DFT results

Calculations on tetragonal RhIr₃Ga₄ [P4/mmm] with r2SCAN meta-GGA (remark: metallic, and in good metals electrons carry most of the heat) yield a B/G of 3.71, a longitudinal acoustic velocity of 4.71 km/s, a sound velocity v_T (shear mode) of 2.10 km/s, a mean acoustic wave velocity of 2.37 km/s, a characteristic Debye temperature Θ of 294 K and a κ_ph,min of 0.86 W/m·K.